According to strained cells' stresses (r2SCAN), Ga2MgSiAs4 (I-42m) has a longitudinal elastic modulus (AMSET input) of 121 GPa.

According to strained cells' stresses (r2SCAN+rVV10), the potassium lanthanum telluride KLaTe2 (R-3m) has a longitudinal elastic modulus (AMSET input) of 52 GPa.

According to strained cells' stresses (r2SCAN+rVV10), SnSiO3 (R-3) has a longitudinal elastic modulus (AMSET input) of 115 GPa.

According to strained cells' stresses (r2SCAN), Zn2SiS4 (I-42m) has a longitudinal elastic modulus (AMSET input) of 89 GPa.

According to strained cells' stresses (r2SCAN), Sn5TeS4 (Cmc21) has a longitudinal elastic modulus (AMSET input) of 40 GPa.

At the strained cells' stresses (r2SCAN) level, kesterite copper zinc tin sulfide shows a longitudinal elastic modulus (AMSET input) of 120 GPa.

At the r²SCAN level, CaGa2O4 (calcium gallate) (P21/m) (temperature: 300, carriers: electrons, doping: 19) shows a longitudinal elastic modulus (AMSET input) of 230 GPa.